Calculated properties

- HfNb2AlC2 [P63/mmc]: r2SCAN D(E_F) with spin-orbit interaction 0.25 per eV per atom, cohesive energy with SOC 7.02 eV/atom
- Rb3Np2ZrSe6 [C2/m, monoclinic]: r²SCAN+rVV10 D(E_F) with spin-orbit interaction 0.27 per eV per atom
- CaLaBi6 [P4/mmm, tetragonal]: r²SCAN+rVV10 D(E_F) with spin-orbit interaction 0.60 per eV per atom
- Ni2PdBi4 [C2/m, monoclinic]: r2SCAN D(E_F) with spin-orbit interaction 0.53 per eV per atom
- PuO3 [Pm-3m]: r2SCAN D(E_F) with spin-orbit interaction 0.58 per eV per atom
- YHf2Rh3 [P4/mmm, tetragonal]: r2SCAN D(E_F) with spin-orbit interaction 0.76 per eV per atom, cohesive energy with SOC 6.23 eV/atom
- Tb6CoTe2 [Pmc21, orthorhombic]: r²SCAN+rVV10 (remark: 4f levels left out) D(E_F) with spin-orbit interaction 0.82 per eV per atom
- LiPaPt6 [P4/mmm, tetragonal]: r2SCAN D(E_F) with spin-orbit interaction 0.73 per eV per atom